First-principles data

Crystal & Symmetry & System & Method & Remark & Result \\
\hline
ReW$_{3}$O$_{12}$ & Im$\bar{3}$m & on the lattice of U3ReO12 & PBEsol & doubtful & electronic DOS in a window of about ±0.4 eV centered on the Fermi energy 0.167 states/eV per atom \\
ZrV$_{3}$B$_{8}$ & P6/mmm & - & PBEsol & - & electronic DOS in a window of about ±0.4 eV centered on the Fermi energy 0.344 states/eV per atom; G$_{VRH}$ 250.1 GPa; Young's modulus E in the Hill approximation 580.1 GPa; elastic constant C$_{11}$ 663.8 GPa; elastic constant C$_{12}$ 101.4 GPa; elastic constant C$_{13}$ 138.0 GPa \\
ScPdAg & Fmm2 & - & LAK & - & electronic DOS in a window of about ±0.4 eV centered on the Fermi energy 0.503 states/eV per atom \\
Y2Ni4AlSi3 & C222 & - & v2-sregTM & - & electronic DOS in a window of about ±0.4 eV centered on the Fermi energy 0.597 states/eV per atom \\